First-principles data

crystal	space group	system	theory	remark	result
K$_4$AuBr$_3$	Cmmm	-	r²SCAN+rVV10 shifted to the HSE06 gap	-	refractive index at long wavelengths 1.77; electronic permittivity 3.13; refractive index at 589 nm 1.83; birefringence at long wavelengths 0.016; birefringence at 589 nm 0.030; Abbe number 16
amorphous Hf$_{0.8}$Zr$_{0.2}$O$_{1.22}$N$_{0.52}$/GaN	-	-	r²SCAN with hybrid band edges	a learned potential made the glass	hole barrier 0.19 eV
MnPtI$_6$	P$\bar{3}$1m	-	r²SCAN+U+rVV10	-	electron mass (in the ab plane) 3.0 m_e; electron mass (along c) 1.2 m_e
Sr3MoO6	P21/c	+2% biaxial strain in the (100) plane	GGA-PBEsol	doubtful	hole mass (harmonic mean over directions) 4.056 m_e
K$_2$TiTaO$_6$	Fm$\bar{3}$m	-	GGA-PBEsol	-	lowest optical phonon at the zone centre (negative if imaginary) 84.54 cm⁻¹; electron-phonon coupling constant λ 0.180; electrons' mean free path at 300 K 5.016 nm
Ba$_2$InGaO$_5$	Imma	-	r²SCAN	-	powder d 0.00 pm/V; largest d with pump and harmonic polarised alike 0.00 pm/V
GaAl3N4	P-43m	-	r²SCAN	without LO-TO splitting	top optical phonon 726 cm⁻¹
Y$_2$Pt$_3$Si$_5$	Ibam	-	r²SCAN	-	states at the Fermi level 0.23 per eV per atom
Fe$_2$Co$_5$Ir	I4/mmm	-	r²SCAN	-	colour CIELAB (L*) 80; colour CIELAB (a*) 1; colour CIELAB (b*) 1; colour CIELAB (C*) 2
CaCo2Ga	R-3m	-	r²SCAN with spin–orbit coupling	-	orbital moments (spins along c, Co) 0.061 μB; orbital moments (spins along a, Co) 0.061 μB
AuSn$_2$	I4/mcm	-	r²SCAN	-	permittivity at 633 nm (ε1) -28; permittivity at 633 nm (ε2) 32
CdCo$_3$P$_8$O$_{24}$	C2	-	r²SCAN+U	-	volume 12.3 Å³ per atom
AgAl$_3$	P2/c	-	r²SCAN	-	calculated band gap 0.00 eV
Mg$_3$WN$_4$	Pmn2$_1$	interstitial W (W$_{\mathrm{i}}$)	HSE	-	transition level above valence band (+5/+4) 0.44 eV; transition level below conduction band (+5/+4) 4.39 eV; transition level above valence band (+3/+2) 2.10 eV; transition level below conduction band (+3/+2) 2.73 eV
Ga$_4$WO$_6$Se$_2$	Pm	-	r²SCAN+rVV10	-	bulk modulus 90 GPa
Lu$_3$O$_4$Br	P4/mmm	-	GGA-PBEsol	-	lowest optical phonon at the zone centre (negative if imaginary) -47.39 cm⁻¹; mean electronic relative permittivity 4.677; long-wavelength refractive index (mean over directions) 2.163; birefringence (extraordinary less ordinary index) -0.202
3R-silver iron oxide (11$\bar{2}$0) surface	-	terminated by AgFeO$_2$ over AgFeO$_2$	r²SCAN+U	-	surface energy 1.03 J/m²
CdZn$_4$S$_3$Se$_2$	R3m	-	r²SCAN	-	hole mass (harmonic mean over directions) 0.412 m_e
VRh4Ir	Cmmm	-	r²SCAN	-	elastic constant (C11) 442 GPa; elastic constant (C12) 203 GPa; elastic constant (C13) 222 GPa; elastic constant (C22) 468 GPa; elastic constant (C23) 195 GPa; elastic constant (C33) 449 GPa
C$_9$H$_{20}$N$_2$O$_4$	P2$_1$	-	HSE	-	calculated least direct gap 6.80 eV; calculated band gap with spin-orbit coupling 6.75 eV
Hf$_6$AlP$_2$	Fddd	-	r²SCAN+rVV10	-	density 11.69 g/cm³; energy above competing phases -5 meV/atom; cohesive energy 6.54 eV/atom; states at Fermi level 0.30 per eV per atom
Ta$_2$Pd$_9$Te	P4/mmm	-	r²SCAN	-	energy of formation -0.39 eV per atom
Mg2Zn3Te5	I-4m2	-	GGA-PBEsol	-	static permittivity 10.0
Cu$_{11}$V$_4$O$_{16}$	P$\bar{4}$m2	double counting: following, bands: pbesol, kelvin: 600	PBEsol+DMFT at 600 K, paramagnetic	-	paramagnet's gap by DMFT 0.0 eV; mass enhancement by DMFT 1.00; electronic heat capacity coefficient γ by DMFT, per formula unit 54.1 mJ/(mol K²); paramagnet's largest lasting local moment along one axis by DMFT 0.05 μB; largest instantaneous local moment along one axis by DMFT 1.60 μB
rock salt-type HfC(001) with a Ta(110) overlayer	-	-	r²SCAN+rVV10	-	work of separation 3.43 J/m²; work of adhesion (at most twice the metal's surface energy) 3.43 J/m²; contact angle 78.5 degrees; spacing 1.83 Å
AmAsO4	I41/a	-	r²SCAN	-	energy of formation -2.33 eV per atom
TlZnCrF6	P312, #149	-	r²SCAN+U	-	electron mass (in the ab plane) 2.8 m_e; electron mass (along c) 2.1 m_e
LaPbO$_2$Br	I4mm	+2% biaxial strain in the (001) plane, other dimensions held	LDA	-	calculated smallest direct gap 2.798 eV
CaMnP4O12	C2/c	-	r²SCAN+U and HSE06	-	electronic permittivity 2.44; ionic permittivity 3.15; refractive index 1.56; birefringence 0.024; reflectance below the gap 0.048; electronic polarisability 18.7 Å³ per formula unit
BaCu$_2$GeS$_4$	P3$_1$21	holes in the valence band	HSE06 with spin–orbit coupling	-	Seebeck coefficient at 600 K (doping 1e+18 per cm³) 616 μV/K; Seebeck coefficient at 600 K (doping 1e+19 per cm³) 418 μV/K; Seebeck coefficient at 600 K (doping 1e+20 per cm³) 226 μV/K; Seebeck coefficient at 600 K (doping 1e+21 per cm³) 89 μV/K
ScZrS$_2$	R3m	-	r²SCAN	-	mean Bader basin volume (Sc) 10.6 Å³; mean Bader basin volume (Zr) 15.6 Å³; mean Bader basin volume (S) 22.5 Å³
Sc$_2$O$_2$Te	I4/mmm	-	r²SCAN with spin–orbit coupling	The undoped crystal's own electrons and holes change the coefficient by 10 μV/K or more up to 10¹⁹ per cm³ at 600 K and up to 10²⁰ at 900 K, and the second set's often at heavier doping and lower temperature too. Those values hang on the gap, and on giving electrons and holes the same relaxation time. r2SCAN usually makes a gap too narrow. HSE06 gives these bands a gap of 0.55 eV	undoped conductivity over relaxation time (a, 300 K) 0.016 ×10¹⁸ per Ω m s; undoped conductivity over relaxation time (a, 600 K) 1.2 ×10¹⁸ per Ω m s; undoped conductivity over relaxation time (a, 900 K) 5.6 ×10¹⁸ per Ω m s; undoped conductivity over relaxation time (c, 300 K) 0.00062 ×10¹⁸ per Ω m s; undoped conductivity over relaxation time (c, 600 K) 0.037 ×10¹⁸ per Ω m s; undoped conductivity over relaxation time (c, 900 K) 0.16 ×10¹⁸ per Ω m s